Simulation summary

Q: What does vdW-DF-cx give for CoIrO6Pb (P-31m) (remark: doubtful: it includes the strain energy of another functional's geometry)?
A: The energy relative to the P312 order is 63.48 meV/atom.